Ta2RhC [R-3m] was studied in r2SCAN, where its convex hull distance ΔE_hull equals 114 meV/atom, its E_coh per atom equals 7.82 eV/atom, its DOS(EF) equals 0.43 per eV per atom, its Sommerfeld constant without mass enhancement equals 4.08 mJ/(mol K²), its crystallographic density Dx equals 14.33 g/cm³ and its formation energy with SOC equals -0.580 eV/atom.
Hf4CuP [P4/mcc] was studied in r2SCAN, where its convex hull distance ΔE_hull equals 60 meV/atom, its E_coh per atom equals 6.03 eV/atom, its DOS(EF) equals 0.79 per eV per atom, its Sommerfeld constant without mass enhancement equals 11.16 mJ/(mol K²), its crystallographic density Dx equals 12.39 g/cm³ and its formation energy with SOC equals -0.574 eV/atom.
ordered Sc3Hf1.5Zr0.5 [P2_1/m] was studied in r2SCAN, where its convex hull distance ΔE_hull equals 68 meV/atom, its E_coh per atom equals 4.83 eV/atom, its DOS(EF) equals 1.07 per eV per atom, its Sommerfeld constant without mass enhancement equals 12.60 mJ/(mol K²), its crystallographic density Dx equals 6.31 g/cm³ and its formation energy with SOC equals 0.060 eV/atom.
La2CePt3Sn3 [Amm2] was studied in r2SCAN, where its convex hull distance ΔE_hull equals 6 meV/atom, its E_coh per atom equals 5.43 eV/atom, its DOS(EF) equals 0.27 per eV per atom, its Sommerfeld constant without mass enhancement equals 5.76 mJ/(mol K²), its crystallographic density Dx equals 10.58 g/cm³ and its formation energy with SOC equals -1.125 eV/atom.
Within r2SCAN, SrRh4Si3 [P4/mmm] is found to have a convex hull distance ΔE_hull of 28 meV/atom, an E_coh per atom of 5.60 eV/atom, a DOS(EF) of 0.34 per eV per atom, a Sommerfeld constant without mass enhancement of 6.40 mJ/(mol K²) and a crystallographic density Dx of 7.29 g/cm³.
Within r2SCAN, YMn6In6 [Imm2] is found to have a convex hull distance ΔE_hull of 13 meV/atom, an E_coh per atom of 3.09 eV/atom, a DOS(EF) of 0.59 per eV per atom, a Sommerfeld constant without mass enhancement of 18.2 mJ/(mol K²) and a crystallographic density Dx of 7.22 g/cm³.
YAg8In3 [P3m1] was studied in r2SCAN, where its convex hull distance ΔE_hull equals 81 meV/atom, its E_coh per atom equals 2.95 eV/atom, its DOS(EF) equals 0.22 per eV per atom, its Sommerfeld constant without mass enhancement equals 6.4 mJ/(mol K²) and its crystallographic density Dx equals 8.96 g/cm³.
Within r2SCAN, La2MgCu3Zn4 [P-4m2] is found to have a convex hull distance ΔE_hull of 70 meV/atom, an E_coh per atom of 2.94 eV/atom, a DOS(EF) of 0.67 per eV per atom, a Sommerfeld constant without mass enhancement of 15.9 mJ/(mol K²) and a crystallographic density Dx of 6.53 g/cm³.
ordered BaIn0.5Ga1.5 [Cm] was studied in r2SCAN, where its convex hull distance ΔE_hull equals 43 meV/atom, its E_coh per atom equals 3.05 eV/atom, its DOS(EF) equals 0.16 per eV per atom, its Sommerfeld constant without mass enhancement equals 1.11 mJ/(mol K²) and its crystallographic density Dx equals 6.01 g/cm³.
Within r2SCAN, Ti8Sb [I4/mmm] is found to have a convex hull distance ΔE_hull of 45 meV/atom, an E_coh per atom of 4.60 eV/atom, a DOS(EF) of 1.11 per eV per atom, a Sommerfeld constant without mass enhancement of 23.58 mJ/(mol K²), a crystallographic density Dx of 5.29 g/cm³ and a formation energy with SOC of -0.152 eV/atom.
Within r2SCAN, La4SnGeN [Cmcm] is found to have a convex hull distance ΔE_hull of 66 meV/atom, an E_coh per atom of 4.99 eV/atom, a DOS(EF) of 0.50 per eV per atom, a Sommerfeld constant without mass enhancement of 8.26 mJ/(mol K²), a crystallographic density Dx of 6.18 g/cm³ and a formation energy with SOC of -1.046 eV/atom.
Within r2SCAN, Hf4RhAg [P4/mmm] is found to have a convex hull distance ΔE_hull of 0.0 meV/atom, an E_coh per atom of 6.00 eV/atom, a DOS(EF) of 0.51 per eV per atom, a Sommerfeld constant without mass enhancement of 7.14 mJ/(mol K²), a crystallographic density Dx of 13.07 g/cm³ and a formation energy with SOC of -0.378 eV/atom.
Within r2SCAN, YPu5P6 [C2/m] is found to have a convex hull distance ΔE_hull of 0.0 meV/atom, an E_coh per atom of 4.96 eV/atom, a DOS(EF) of 0.88 per eV per atom, a Sommerfeld constant without mass enhancement of 24.8 mJ/(mol K²), a crystallographic density Dx of 8.84 g/cm³ and a formation energy with SOC of -1.591 eV/atom.
Within r2SCAN, Pd6Ag2S [Fm-3m] is found to have a convex hull distance ΔE_hull of 0.0 meV/atom, an E_coh per atom of 3.86 eV/atom, a DOS(EF) of 0.30 per eV per atom, a Sommerfeld constant without mass enhancement of 6.39 mJ/(mol K²) and a crystallographic density Dx of 10.2 g/cm³.
FePt5Ag2 [I4/mmm] was studied in r2SCAN, where its convex hull distance ΔE_hull equals 41 meV/atom, its E_coh per atom equals 5.00 eV/atom, its DOS(EF) equals 0.48 per eV per atom, its Sommerfeld constant without mass enhancement equals 9.04 mJ/(mol K²), its crystallographic density Dx equals 16.78 g/cm³ and its formation energy with SOC equals -0.129 eV/atom.
Zr3TiAu4 [P4mm] was studied in r2SCAN, where its convex hull distance ΔE_hull equals 41 meV/atom, its E_coh per atom equals 4.98 eV/atom, its DOS(EF) equals 0.52 per eV per atom, its Sommerfeld constant without mass enhancement equals 9.92 mJ/(mol K²), its crystallographic density Dx equals 12 g/cm³ and its formation energy with SOC equals -0.571 eV/atom.